- Hf3MoN2 [Amm2]: MACE-MPA-0 (machine-learned potential) unit cell volume (Z = 2) 176.1 Å³
- TaNiP$_{2}$ [Pnma]: DFT (r2SCAN) unit cell volume (Z = 4) 218.2 Å³, volume per atom 13.64 Å³
- brannerite-type zinc metavanadate: DFT (PBEsol) unit cell volume (18 atoms) 195.3 Å³
- CaCo$_{2}$ [Fd-3m]: DFT (PBE) unit cell volume 376.8 Å³, number of formula units Z 8